Simulation summary

Rh4CuAl5 (No. 123)
functional: DFT-PBEsol
single-crystal elastic constant C33: 281.7 GPa
single-crystal elastic constant C44: 116.3 GPa
polycrystalline Poisson's ratio ν (Hill average): 0.275
polycrystalline longitudinal sound velocity: 6.511 km/s
aggregate shear-wave velocity V_S: 3.626 km/s
Debye temperature derived from elastic moduli: 510.1 K

half-Heusler LiMgP (F-43m), (110) surface
functional: the study of adsorption in HSE06 (starting from r2SCAN+rVV10's structures)
energy of adsorption of CO from the Heyd–Scuseria–Ernzerhof (HSE06) functional: -0.28 eV